Formula; Space group; Functional; Remark; Result
monoclinic Cu2SiS3; Cc; r²SCAN; -; "elastic constant C44 35.1 GPa; elastic constant C55 32.8 GPa; elastic constant C66 42.9 GPa; elastic constant C15 -12.6 GPa; elastic constant C25 14.4 GPa; elastic constant C35 1.1 GPa"
ThRu3B2; No. 191; r²SCAN; -; "elastic constant C11 425 GPa; elastic constant C12 180 GPa; elastic constant C13 144 GPa; elastic constant C33 404 GPa; elastic constant C44 87.0 GPa"
Sr2MgGa4Ge3; No. 115; r²SCAN; elastically unstable; "elastic constant C11 49.3 GPa; elastic constant C12 47.6 GPa; elastic constant C13 48.9 GPa; elastic constant C33 54.1 GPa; elastic constant C44 -2.7 GPa; elastic constant C66 19.6 GPa"
Ca2Mn2Ge2N; No. 12; r²SCAN; -; "elastic constant C11 148 GPa; elastic constant C12 34.7 GPa; elastic constant C13 33.8 GPa; elastic constant C22 118 GPa; elastic constant C23 56.9 GPa; elastic constant C33 131 GPa"
C14H18F2N6O6; P-1; r2SCAN+rVV10; -; "elastic constant C11 35.2 GPa; elastic constant C12 20.6 GPa; elastic constant C13 18.9 GPa; elastic constant C22 21.5 GPa; elastic constant C23 15.1 GPa; elastic constant C33 38.9 GPa"
Nb2MoRu; No. 225; r²SCAN; -; "elastic constant C11 454 GPa; elastic constant C12 134 GPa; elastic constant C44 82.5 GPa"
Ba2Ca3Al5Si5; No. 187; r²SCAN; -; "elastic constant C11 138 GPa; elastic constant C12 47.4 GPa; elastic constant C13 24.6 GPa; elastic constant C33 69.7 GPa; elastic constant C44 41.7 GPa"
BaSrFe4O8; No. 36; r2SCAN+U; -; "elastic constant C44 36.0 GPa; elastic constant C55 30.8 GPa; elastic constant C66 33.0 GPa"
Mg3PdAl3Ge2; P-62m; r²SCAN; -; "elastic constant C11 150 GPa; elastic constant C12 55.0 GPa; elastic constant C13 51.8 GPa; elastic constant C33 141 GPa; elastic constant C44 44.6 GPa"
NbRh6Pt2; No. 12; r²SCAN; -; elastic constant C46 0.4 GPa
Sc3AgAl3Si2; No. 189; r²SCAN; -; "elastic constant C11 161 GPa; elastic constant C12 73.9 GPa; elastic constant C13 71.0 GPa; elastic constant C33 177 GPa; elastic constant C44 82.8 GPa"
Ta6O13(TeO3)2; No. 176; r2SCAN+rVV10; elastically unstable; "elastic constant C11 218 GPa; elastic constant C12 229 GPa; elastic constant C13 27.9 GPa; elastic constant C33 164 GPa; elastic constant C44 59.9 GPa"